Compound, Symmetry, Functional, Result
Ba4AgGe3, #25, r2SCAN meta-GGA, EFG Vzz (Ag) -15.6 ×10²¹ V/m²; Ag-site field-gradient asymmetry parameter 0.75
AgCoPO4, #82, r²SCAN+U, EFG Vzz (Ag) 6.59 ×10²¹ V/m²; Ag-site field-gradient asymmetry parameter 0.00; EFG Vzz (Co) 3.09 ×10²¹ V/m²; Co-site field-gradient asymmetry parameter 0.00; modulus of the cobalt nuclear quadrupole coupling e²Qq/h 31.4 MHz; max. NQR freq. (Co) 6.72 MHz
RbCaLaBr6, #163, r²SCAN+rVV10, EFG Vzz (Rb) 0.53 ×10²¹ V/m²; Rb-site field-gradient asymmetry parameter 0.00; modulus of the rubidium nuclear quadrupole coupling e²Qq/h 1.72 MHz; max. NQR freq. (Rb) 0.861 MHz; EFG Vzz (Ca) -0.116 ×10²¹ V/m²; Ca-site field-gradient asymmetry parameter 0.00
HfV3O9, #9, r²SCAN+U, EFG Vzz (Hf) -3.81 ×10²¹ V/m²; Hf-site field-gradient asymmetry parameter 0.52; modulus of the hafnium nuclear quadrupole coupling e²Qq/h 310 MHz; max. NQR freq. (Hf) 64.6 MHz
Mn6AlGe, Pm-3, r2SCAN meta-GGA, EFG Vzz (Mn) -2.46 ×10²¹ V/m²; Mn-site field-gradient asymmetry parameter 0.72; modulus of the manganese nuclear quadrupole coupling e²Qq/h 19.6 MHz; max. NQR freq. (Mn) 5.43 MHz; EFG Vzz (Al) -0.46 ×10²¹ V/m²; Al-site field-gradient asymmetry parameter 0.00
C7H19IN2, #4, r²SCAN+rVV10, EFG Vzz (I) -2.80 ×10²¹ V/m²; I-site field-gradient asymmetry parameter 0.87; modulus of the iodine nuclear quadrupole coupling e²Qq/h 46.6 MHz; max. NQR freq. (I) 12.6 MHz
Bi3InSe6, R3m, r²SCAN+rVV10, EFG Vzz (In) 7.98 ×10²¹ V/m²; In-site field-gradient asymmetry parameter 0.00; modulus of the indium nuclear quadrupole coupling e²Qq/h 149 MHz; max. NQR freq. (In) 24.8 MHz
SrRhPdGa2, #119, r2SCAN meta-GGA, EFG Vzz (Sr) -6.49 ×10²¹ V/m²; Sr-site field-gradient asymmetry parameter 0.00; modulus of the strontium nuclear quadrupole coupling e²Qq/h 47.9 MHz; max. NQR freq. (Sr) 7.98 MHz; EFG Vzz (Rh) 0.25 ×10²¹ V/m²; Rh-site field-gradient asymmetry parameter 0.00
La4Ag3In, #166, r2SCAN meta-GGA, EFG Vzz (In) -3.49 ×10²¹ V/m²; In-site field-gradient asymmetry parameter 0.00; modulus of the indium nuclear quadrupole coupling e²Qq/h 65.2 MHz; max. NQR freq. (In) 10.9 MHz
BaSr6Mg2, C2/m, r2SCAN meta-GGA, EFG Vzz (Ba) -5.43 ×10²¹ V/m²; Ba-site field-gradient asymmetry parameter 0.09; modulus of the barium nuclear quadrupole coupling e²Qq/h 31.0 MHz; max. NQR freq. (Ba) 15.5 MHz; EFG Vzz (Mg) 0.14 ×10²¹ V/m²; Mg-site field-gradient asymmetry parameter 0.39
LaIrGa6, #123, r2SCAN meta-GGA, EFG Vzz (La) 7.25 ×10²¹ V/m²; La-site field-gradient asymmetry parameter 0.00; modulus of the lanthanum nuclear quadrupole coupling e²Qq/h 36.1 MHz; max. NQR freq. (La) 7.74 MHz
ScPt5B, #123, r2SCAN meta-GGA, EFG Vzz (Sc) -0.43 ×10²¹ V/m²; Sc-site field-gradient asymmetry parameter 0.00; modulus of the scandium nuclear quadrupole coupling e²Qq/h 2.29 MHz; max. NQR freq. (Sc) 0.491 MHz; EFG Vzz (B) 0.24 ×10²¹ V/m²; B-site field-gradient asymmetry parameter 0.00
double perovskite strontium copper tellurate, -, r2SCAN meta-GGA, EFG Vzz (Sr) -3.91 ×10²¹ V/m²; Sr-site field-gradient asymmetry parameter 0.00; modulus of the strontium nuclear quadrupole coupling e²Qq/h 28.8 MHz; max. NQR freq. (Sr) 4.81 MHz; EFG Vzz (Cu) -17.0 ×10²¹ V/m²; Cu-site field-gradient asymmetry parameter 0.01
MgCoAl4, #51, r2SCAN meta-GGA, EFG Vzz (Mg) -1.53 ×10²¹ V/m²; Mg-site field-gradient asymmetry parameter 0.61; modulus of the magnesium nuclear quadrupole coupling e²Qq/h 7.34 MHz; max. NQR freq. (Mg) 2.07 MHz; EFG Vzz (Co) 1.95 ×10²¹ V/m²; Co-site field-gradient asymmetry parameter 0.93
La3TiO4Cl5, Pnma, r2SCAN meta-GGA, EFG Vzz (Ti) 2.75 ×10²¹ V/m²; Ti-site field-gradient asymmetry parameter 0.41; modulus of the titanium nuclear quadrupole coupling e²Qq/h 16.5 MHz; max. NQR freq. (Ti) 3.47 MHz
CaAu5In, #119, r2SCAN meta-GGA, EFG Vzz (Ca) -0.01 ×10²¹ V/m²; EFG Vzz (In) -6.65 ×10²¹ V/m²; In-site field-gradient asymmetry parameter 0.00; modulus of the indium nuclear quadrupole coupling e²Qq/h 124 MHz; max. NQR freq. (In) 20.7 MHz